First-principles data

With PBEsol, we obtain for orthorhombic MoPt₂Si₂Ge (Pmc2₁) a volume of the conventional unit cell of 179.3 Å³ and a number of atoms in the cell of 12. With PBEsol, we obtain for tetragonal ZrCo₄P₂ (P4₂/mnm) a volume of the conventional unit cell of 162.1 Å³, a number of formula units Z of 2 and a volume per atom of 11.58 Å³. Calculations on RbNa3Li12Ge4O16 (I4/m) with r²SCAN yield a volume of the conventional unit cell of 787.7 Å³ and a number of formula units Z of 2. With PBEsol, we obtain for monoclinic Ti₃VC₂N₂ (Cm) a volume of the conventional unit cell (16 atoms) of 149.2 Å³. With r²SCAN, we obtain for tetragonal SmPt₃Ge (P4mm) a volume of the conventional unit cell of 94.45 Å³ and a number of atoms in the cell of 5. With PBEsol, we obtain for monoclinic Li₈Ba₂Bi₃Sb (Pm) a volume of the conventional unit cell (Z = 1) of 348.5 Å³. Calculations on MnFeCoNi (Pmm2) with MACE-MPA-0 (machine-learned potential) yield a volume of the conventional unit cell of 45.88 Å³ and a number of atoms in the cell of 4. With r²SCAN, we obtain for Zr4TiN5 (R-3m) a volume of the conventional unit cell (hexagonal axes) of 347.3 Å³, a number of atoms in the cell of 30 and a volume per atom of 11.58 Å³. With PBEsol, we obtain for tetragonal titanium(IV) sulfide (P4₂/mnm) a volume of the conventional unit cell of 113.5 Å³ and a number of formula units Z of 2. Calculations on TiNbCN (P4/mmm) with PBEsol yield a volume of the conventional unit cell (Z = 1) of 40.79 Å³ and a volume per atom of 10.20 Å³. With AM05, we obtain for TiSi2 (Fm-3m) a volume of the conventional unit cell of 201.6 Å³, a number of formula units Z of 4 and a volume per atom of 16.80 Å³. Calculations on tetragonal LiCoAs (P4/nmm) with r²SCAN yield a volume of the conventional unit cell of 86.10 Å³ and a number of formula units Z of 2. With PET-OMat-S+D3(BJ) (machine-learned potential), we obtain for rhombohedral InGaCdO₄ (R3m) a volume of the conventional unit cell (hexagonal axes, Z = 3) of 274.4 Å³. Calculations on orthorhombic SrRhNi (Imma) with r²SCAN yield a volume of the conventional unit cell (Z = 4) of 212.6 Å³ and a volume per atom of 17.72 Å³. Calculations on tetragonal Pb₃SnTe₄ (P4/mmm) with PBE yield a volume of the conventional unit cell of 278.7 Å³, a number of atoms in the cell of 8 and a volume per atom of 34.83 Å³. With r²SCAN, we obtain for La3Al4Ge6 (P-3m1) a volume of the conventional unit cell of 297.1 Å³, a number of formula units Z of 1 and a volume per atom of 22.85 Å³. With r²SCAN, we obtain for CdHg3S3Se (R3m) a volume of the conventional unit cell (hexagonal axes, 24 atoms) of 641.2 Å³. Calculations on orthorhombic ordered Cd₀.₇₅Zn₀.₂₅Te (Pmm2) with PET-MAD-S 1.6 (machine-learned potential) yield a volume of the conventional unit cell (8 atoms) of 267.2 Å³. With r2SCAN+D3(BJ), we obtain for triclinic MgAgGaSe₂S (P1) a volume of the conventional unit cell of 285.8 Å³ and a number of atoms in the cell of 12. With HSE06, we obtain for tetragonal HfV₂WO₁₀ (P4) a volume of the conventional unit cell of 187.4 Å³ and a number of atoms in the cell of 14. Calculations on tetragonal NbFeIr₂ (P4/mmm) with LDA yield a volume of the conventional unit cell of 54.38 Å³ and a number of atoms in the cell of 4. Calculations on cubic vanadium metal (Im3̄m) with PBE yield a volume of the conventional unit cell of 27.19 Å³ and a number of atoms in the cell of 2. With N12, we obtain for tetragonal ordered HgSn₀.₅Si₀.₅P₂ (I4̄) a volume of the conventional unit cell of 362.7 Å³ and a number of atoms in the cell of 16. With LDA, we obtain for monoclinic B₃N₂Sb (C2/m) a volume of the conventional unit cell of 266.3 Å³ and a number of atoms in the cell of 24.